Ca2Au3Sn (space group Fmmm) | DFT-r2SCAN | tin electric field gradient (Vzz) 18.7 ×10²¹ V/m² | ηQ(Sn) 0.09
V4GaSiC2 (space group P-6m2) | DFT-r2SCAN | gallium electric field gradient (Vzz) -12.4 ×10²¹ V/m² | ηQ(Ga) 0.00 | modulus of the gallium nuclear quadrupole coupling e²Qq/h 51.5 MHz | highest-frequency Ga NQR line 25.7 MHz | silicon electric field gradient (Vzz) -6.98 ×10²¹ V/m² | ηQ(Si) 0.00